Computed values

r²SCAN gives tetragonal Mg₅RhAg (P4/mmm, tetragonal) a shear modulus of 25.2 GPa, a Young's modulus of 66.4 GPa, a Poisson ratio of 0.32, a density of 4.02 g/cm³, a hydrostatic bulk modulus of 60.3 GPa and a universal anisotropy index of 0.62.
r²SCAN predicts that trigonal Ge₃SeTe₂ (P3m1, trigonal) ((0001) biaxial strain, ε = -1.2%) has a lowest optical phonon at the zone centre (negative if imaginary) of 46.51 cm⁻¹.
r2SCAN+rVV10 with HSE06 band edges gives HfSe₂ (0001) (P3̄m1)/InP (110) (F4̄3m) a valence offset (film less substrate) of -0.226 eV and a conduction offset (film less substrate) of -0.609 eV.
PBEsol predicts that monoclinic sodium azide (C2/m, monoclinic) has a highest zone-centre vibration of the computed cell of 2177 cm⁻¹.
LDA gives tetragonal TaNbZn₂ (P4/mmm, tetragonal) a density of states within about 0.2 eV of the Fermi level of 0.444 states/eV per atom.
r2SCAN+rVV10 with HSE06 band edges gives Co (0001) on top of Y₂O₃ (110) (bixbyite type) an electron barrier of 2.33 eV.
r²SCAN gives tetragonal Ba₄SrAu₂S₈ (I4/mmm, tetragonal) a volume of 27.2 Å³ per atom.
r²SCAN gives hexagonal Y₃Sc₃ReTe₂ (P6̄2m, hexagonal) an absorption of a small sphere in water (400 to 700 nm) of 18 μm²/μm³ and an absorption of a small sphere in water (700 to 1350 nm) of 5.6 μm²/μm³.
r²SCAN gives rhombohedral Ba₂Pd₆SnP (R3̄m, rhombohedral) a mean Bader charge (Ba) of 1.34 e, a mean Bader charge (Pd) of -0.47 e, a mean Bader charge (Sn) of 0.30 e and a mean Bader charge (P) of -0.18 e.
r²SCAN predicts that orthorhombic RbPbNpO₆ (Imma, orthorhombic) has a volume of 18.5 Å³ per atom.
r2SCAN with HSE06 band edges predicts that Al_Be in barylite-1O (BaBe₂Si₂O₇) has an emission width at 300 K (hole capture at charge -1) of 1.11 eV.
r²SCAN predicts that orthorhombic Al₂VO₄ (Imma, orthorhombic) has a shear modulus of 110 GPa and a Young's modulus of 283 GPa.
a hydrogen-like model (on r2SCAN's band mass) gives Hᵢ in hexagonal DyZnAsO (P6₃mc, hexagonal) (remark: a hydrogen-like estimate; 4f levels left out) a defect's deepest level, from the nearer band edge of 0.03 eV and a defect's acceptor level, above the valence-band top of 0.03 eV.
r2SCAN+rVV10 shifted to the HSE06 gap gives Cd(SeH)Br (C2/m) an onset of direct absorption at 1 per μm of 3.38 eV, a theoretical onset above band gap of 0.27 eV, an onset of direct absorption at 10 per μm of 4.07 eV, a direct absorption at 589 nm of 0.00 per μm and an efficiency of an ideal solar cell 0.5 μm thick by direct absorption of 1.6 %.
BEEF-vdW gives orthorhombic MoZnB₄ (Immm, orthorhombic) a density of states within about 0.2 eV of the Fermi level of 0.329 states/eV per atom.
r²SCAN gives monoclinic CsPrW₂O₈ (C2/c, monoclinic) (remark: 4f levels left out) an energy above hull of 0.0 meV/atom, a density of 7.32 g/cm³ and a formation energy with spin-orbit coupling of -2.714 eV/atom.
HSE06 predicts that tetragonal Ag₇Cu₃(110) surface (P4mm, tetragonal) (8.0 Å thick film) has a theoretical band gap of 0.00 eV.
r2SCAN shifted to the HSE06 gap predicts that monoclinic AgMoO₃F (P2₁/m, monoclinic) has a refractive index at long wavelengths of 2.24, an electronic permittivity of 5.00, a refractive index at 589 nm of 2.39, a birefringence at long wavelengths of 0.290, a birefringence at 589 nm of 0.436 and a Abbe number of 8.6.
r²SCAN gives monoclinic Ba₂SiO₂S₂ (P2₁/m, monoclinic) (at 300 kelvin) a median free path (heat carriers) of 27 nm, a median speed (heat carriers) of 2.2 km/s and a median lifetime (heat carriers) of 12 ps.
r²SCAN predicts that tetragonal iron disilicide has a magnetisation of 0.048 T and a spin polarisation at Fermi level of 73 %.
r2SCAN+rVV10 predicts that amorphous C91H9 at 2.639 g/cm³ (remark: a learned potential made the glass) has a pressure of 7.2 GPa.
r²SCAN gives tetragonal Zr₂NiGa₈ (P4/mmm, tetragonal) an interband ε2 (3 eV) of 20 and an interband ε2 (5 eV) of 11.
r2SCAN+rVV10 with HSE06 band edges predicts that Ta₂O₅ (111) (C2/c)/LuNbO₄ (010) (C2/c) has a valence offset (film less substrate) of 1.08 eV and a conduction offset (film less substrate) of 0.56 eV.
r²SCAN gives Sr2CuTiSe5 (Cmc21) a mean Bader charge (Sr) of 1.51 e, a mean Bader charge (Cu) of 0.43 e, a mean Bader charge (Ti) of 1.75 e and a mean Bader charge (Se) of -1.04 e.